First-principles data

With r2SCAN, we obtain for Hf₂AlSi₂ (Immm) a unit cell volume of 165.9 Å³ and a number of formula units Z of 2. With HISS, we obtain for SiGe₄C (P3m1) a unit cell volume (Z = 1) of 109.8 Å³.